When the (110) surface of NaAlTe2 in I4/mcm is calculated with r²SCAN+rVV10, the surface ionization energy is 4.11 eV.

We ran r²SCAN+U on Rb6MnInO6 in P21 and found that its volume is 21.3 Å³/atom.

When Ca2Au7Sn2 in No. 12 is calculated with r²SCAN, the nearest neighbours (Au–Au) is 2.77 Å, the nearest neighbours (Au–Sn) is 2.77 Å and the nearest neighbours (Ca–Au) is 3.08 Å.

When Rb4Li2BiSb in No. 38 is calculated with evGW0@PBEsol, the theoretical band gap is 1.19 eV.